Simulation summary

formula & symmetry & system & theory & average distance from the dopant site to its 6 nearest neighbors [angstrom] \\
\hline
Bi$_2$PdSrO$_6$ & R3 & Ba on the Sr site, 1 in every 4 substituted & r2SCAN meta-GGA & 2.739 \\